PBEsol gives Sc2ZnPb in P4/mmm a unit cell volume of 82.39 Å³, a number of formula units Z of 1 and a volume per atom of 20.60 Å³.
HSEsol predicts that monoclinic PbP₂O₆ in C2/m has a unit cell volume (Z = 2) of 263.2 Å³ and a volume per atom of 14.62 Å³.
rVV10 predicts that BaSnO2 in P4mm (remark: doubtful) has a unit cell volume of 76.17 Å³ and a number of atoms in the cell of 4.
PET-MAD-S 1.6 (machine-learned potential) gives rhombohedral W₂Nb₅ in R3̄m a unit cell volume (hexagonal axes) of 368.5 Å³ and a number of atoms in the cell of 21.
optB88-vdW gives HfTe2 in P-3m1 a unit cell volume (Z = 1) of 95.37 Å³.
r2SCAN predicts that tetragonal In₃Mg₄Ge in P4/mmm has a unit cell volume of 172.5 Å³ and a number of atoms in the cell of 8.
r2SCAN predicts that tetragonal FeMnLaBaO₆ in P4/nmm has a unit cell volume (20 atoms) of 238.8 Å³.
HSE06 gives PON in I212121 a unit cell volume (Z = 4) of 151.9 Å³.
MACE-MPA-0+D3(BJ) (machine-learned potential) predicts that triclinic SnZrHf₂S₈ in P1 has a unit cell volume (24 atoms) of 525.3 Å³.
HSE06 gives monoclinic Ga₂InAg₃O₆ in C2/m a unit cell volume (Z = 2) of 309.3 Å³.
HSE06 gives tetragonal ZrO₂ in P4₂/nmc a unit cell volume (6 atoms) of 67.02 Å³.
HSE06 predicts that tetragonal VGeP in I4mm has a unit cell volume of 78.47 Å³ and a number of atoms in the cell of 6.
PET-OMat-S+D3(BJ) (machine-learned potential) gives rhombohedral Zn₆CdS₇ in R3m a unit cell volume (hexagonal axes, 42 atoms) of 848.7 Å³.
r2SCAN predicts that Pb2RuTaO6 in P4/mmm has a unit cell volume (10 atoms) of 129.7 Å³.
optB88-vdW gives tetragonal SnCdS₂ in P4/mmm a unit cell volume (Z = 1) of 90.80 Å³ and a volume per atom of 22.70 Å³.
r2SCAN+rVV10 gives monoclinic PdBa₆Sb₂N in P2₁/c a unit cell volume of 742.6 Å³ and a number of formula units Z of 2.
HSE06 gives triclinic GaIn₈Si in P1 a unit cell volume of 250.4 Å³ and a number of formula units Z of 1.
r2SCAN+rVV10 gives Bi4SiSe7 in P-3m1 a unit cell volume (Z = 1) of 330.7 Å³ and a volume per atom of 27.56 Å³.
r2SCAN gives trigonal NiFeLi₄Si₆ in P3̄m1 a unit cell volume (12 atoms) of 159.8 Å³.
PET-OMat-S (machine-learned potential) predicts that hexagonal GaW₄GeC₂ in P6̄m2 has a unit cell volume of 108.4 Å³, a number of formula units Z of 1 and a volume per atom of 13.55 Å³.
PBE+D3(BJ) predicts that trigonal MoSeTe in P3̄m1 has a unit cell volume (Z = 2) of 130.6 Å³.
r2SCAN predicts that rhombohedral WTa₂Mg₄O₁₂ in R3̄ has a unit cell volume (hexagonal axes) of 604.8 Å³ and a number of atoms in the cell of 57.
rev-vdW-DF2 gives trigonal SnHfO₄ in P3̄m1 a unit cell volume (12 atoms) of 165.1 Å³ and a volume per atom of 13.75 Å³.
PET-OMat-S (machine-learned potential) gives Hf2Ni3Si4 in P-3m1 a unit cell volume of 138.3 Å³ and a number of atoms in the cell of 9.
PBEsol gives orthorhombic YLa₃Sb₄ in Cmmm a unit cell volume of 517.2 Å³ and a number of atoms in the cell of 16.
r2SCAN predicts that BaCa3Si10O6N12 in P1 has a unit cell volume of 386.6 Å³ and a number of formula units Z of 1.
BLYP predicts that tetragonal PtRuW₆ in P4/mmm has a unit cell volume of 130.9 Å³, a number of atoms in the cell of 8 and a volume per atom of 16.37 Å³.
r2SCAN gives wurtzite-derived ZnSiN₂ a unit cell volume of 164.0 Å³ and a number of atoms in the cell of 16.
r2SCAN predicts that Sr2IrO3 in Immm has a unit cell volume of 181.7 Å³, a number of atoms in the cell of 12 and a volume per atom of 15.14 Å³.
r2SCAN gives triclinic Sn₈In₂Cd₁₀Li₁₉SbS₃₉ in P1 a unit cell volume of 1823 Å³ and a number of atoms in the cell of 79.
MACE-MPA-0 (machine-learned potential) gives tetragonal CdTaHf in P4/nmm (remark: doubtful: it relaxed to a cell whose proportions differ from the given one's by over 8%) a unit cell volume (6 atoms) of 124.5 Å³.
HSE06+D3 predicts that ZrS2Cl2 in C2/m has a unit cell volume of 447.8 Å³ and a number of formula units Z of 4.